DFT-r2SCAN gives Sn5Cr3Y2 (Pmma) a total spin moment of 0.00 μB/formula unit.
PBE0 gives Be2Sr3Ba3O8 (R32) a total spin moment of 0.00 μB/formula unit.
DFT-PBEsol gives BeOs2 (I4/mcm) a total spin moment of 0.00 μB/formula unit.
DFT-PBEsol predicts that CrFe2AuN (P4/mmm) (remark: another spin order may be lower) has a total spin moment of 6.06 μB/formula unit.
SOGGA gives Ir3Co3Cr2 (Fmmm) (remark: doubtful; another spin order may be lower) a total spin moment of 0.98 μB/formula unit.
DFT-r2SCAN gives Ga6Mn2P (Cmm2) (remark: the magnetic order is undecided) a total spin moment of 0.04 μB/formula unit.
DFT-r2SCAN predicts that CuCa (P21/m) has a total spin moment of 0.00 μB/formula unit.
r²SCAN+D4 gives HgN2O6 (P-3) a total spin moment of 0.00 μB/formula unit.
DFT-r2SCAN predicts that GaIn3Au2 (P-4m2) has a total spin moment of 0.00 μB/formula unit.
BEEF-vdW gives FeSi2 (Cmce) a total spin moment of 0.00 μB/formula unit.
DFT-r2SCAN gives AgLaBaCl6 (P-6) a total spin moment of 0.00 μB/formula unit.
r²SCANh predicts that Ti16Bi7SbO44 (P1) has a total spin moment of 0.00 μB/formula unit.
r²SCAN+rVV10 predicts that CuCa2O2Br2 (I4/mmm) has a total spin moment of 0.00 μB/formula unit.
r²SCAN+rVV10 predicts that HgSrP2S6 (P312) has a total spin moment of 0.00 μB/formula unit.
r²SCAN+rVV10 predicts that TlBO2 (Cmc21) has a total spin moment of 0.00 μB/formula unit.
DFT-HSE06 gives CrO (P42/mmc) a total spin moment of 0.00 μB/formula unit.